{"formula": "tetragonal BMo2", "case": "(101) slab", "xc": "r2SCAN", "work function [eV]": 4.02}
{"formula": "tetragonal Ga6KPt", "sg": "P4/mmm", "case": "(101) slab", "xc": "r2SCAN", "work function [eV]": 3.18}
{"formula": "hexagonal Mg3Rh2Sc3", "sg": "P-62m", "case": "(11-20) slab, top layer half a plane of Sc, then Mg", "xc": "r2SCAN", "work function [eV]": 3.39}
{"formula": "monoclinic Ca2Ir2La3", "sg": "C2/m", "case": "(110) slab, 3.7 Å thick layer", "xc": "PBEsol", "work function [eV]": 2.63}
{"formula": "Dy-123 (Ba2Cu3DyO7)", "case": "(001) slab, top layer Ba, then O", "xc": "r2SCAN", "work function [eV]": 1.91}
{"formula": "tetragonal Pd4VW", "sg": "P4/mmm", "case": "(101) slab, 10.6 Å thick layer", "xc": "HSE06", "remark": "doubtful", "work function [eV]": 4.52}
{"formula": "tetragonal BNbV", "sg": "I4/mmm", "case": "(001) slab, 19.5 Å thick layer", "xc": "HSE06", "work function [eV]": 3.39}
{"formula": "3R-AgNiO2", "sg": "R-3m", "case": "(0001) slab, top layer Ag, then O", "xc": "r2SCAN", "work function [eV]": 5.01}
{"formula": "orthorhombic Hf3NiPt2", "sg": "Pnma", "case": "(100) slab, spin polarization neglected", "xc": "r2SCAN", "work function [eV]": 4.45}
{"formula": "tetragonal As2CaNi2", "sg": "I4/mmm", "case": "(001) slab, top layer half a plane of Ca, then As", "xc": "r2SCAN", "work function [eV]": 2.51}
{"formula": "Ti2AlN", "sg": "R-3m", "case": "(10-11) surface, ending in half a plane of Al over Ti", "xc": "r2SCAN", "work function [eV]": 3.71}
{"formula": "orthorhombic Al3LaNi2", "sg": "Cmcm", "case": "(110) slab, top layer Al, then Al", "xc": "r2SCAN", "work function [eV]": 3.79}
{"formula": "tetragonal Ca2Ga3Rh4Zn", "sg": "P-4m2", "case": "(001) slab, top layer half a plane of Ca, then Ga", "xc": "r2SCAN", "work function [eV]": 2.65}
{"formula": "monoclinic CaO3V", "sg": "C2/m", "case": "(110) slab, top layer Ca, then 2 O", "xc": "r2SCAN", "work function [eV]": 2.79}
{"formula": "cubic NTi3Zn3", "sg": "Fd-3m", "case": "(111) slab, top layer 3 Ti, then ZnN3", "xc": "r2SCAN", "work function [eV]": 3.60}
{"formula": "rhombohedral LuO2Sc", "sg": "R-3m", "case": "(11-20) slab, 8.6 Å thick layer", "xc": "sX-LDA", "remark": "doubtful", "work function [eV]": 2.70}
{"formula": "cubic Al2Ni6Tm3", "sg": "Im-3m", "case": "(100) slab, top layer Tm4Ni4, then 4 Ni", "xc": "r2SCAN", "work function [eV]": 3.19}
{"formula": "Ba2Sr3Ca4", "sg": "C2/m", "case": "(001) surface, 8.6 Å film", "xc": "r2SCAN", "work function [eV]": 2.58}
{"formula": "tetragonal CrMo4V4", "sg": "I4/mmm", "case": "(110) slab, 6.4 Å thick layer", "xc": "r2SCAN", "work function [eV]": 4.74}
{"formula": "ScC", "sg": "Pnma", "case": "(210) surface", "xc": "r2SCAN", "work function [eV]": 3.47}
{"formula": "Ni3Ir2", "sg": "R-3m", "case": "(10-11) surface, ending in Ni over Ni and Ir", "xc": "r2SCAN", "work function [eV]": 4.92}
{"formula": "monoclinic CoCu3O16P4", "sg": "Pm", "case": "(010) slab, top layer 1.5 O (out of 2 O), then CuCoP2O4", "xc": "r2SCAN", "work function [eV]": 7.57}
{"formula": "kotulskite (PdTe)", "sg": "P63/mmc", "case": "(10-10) surface", "xc": "PBEsol", "work function [eV]": 4.81}
{"formula": "orthorhombic GaTeY2", "sg": "Cmcm", "case": "(001) slab, 10.3 Å thick layer", "xc": "MS-PBEl", "work function [eV]": 2.89}
{"formula": "monoclinic COZr2", "sg": "C2/c", "case": "(100) slab", "xc": "r2SCAN", "work function [eV]": 3.16}
{"formula": "rhombohedral B6Fe12La", "sg": "R-3m", "case": "(02-21) slab, top layer La, then 2 Fe", "xc": "r2SCAN", "work function [eV]": 3.18}
{"formula": "tetragonal Au2EuSi2", "sg": "I4/mmm", "case": "(001) slab, top layer Si, then Eu", "xc": "r2SCAN", "work function [eV]": 4.78}
{"formula": "Ru4RhAl5", "sg": "P4/mmm", "case": "(101) surface, 8.7 Å film", "xc": "r2SCAN", "work function [eV]": 3.94}
{"formula": "trigonal Nb2Ta6Ti", "sg": "P-3m1", "case": "(0001) slab, 17.0 Å thick layer", "xc": "BEEF-vdW", "work function [eV]": 3.96}
{"formula": "tetragonal BaO3Pd2", "sg": "I4_1/amd", "case": "(100) slab", "xc": "r2SCAN", "work function [eV]": 3.84}
{"formula": "tetragonal AgMg4Sc3", "sg": "P4/mmm", "case": "(110) slab, 7.4 Å thick layer", "xc": "r2SCAN+SOC", "work function [eV]": 3.85}
{"formula": "ortho-II Ba4Cu6O13Y2", "case": "(010) slab, top layer Ba (out of Ba2YO2), then Cu3O5, Ba2YO2 and Cu3O4", "xc": "r2SCAN", "work function [eV]": 2.24}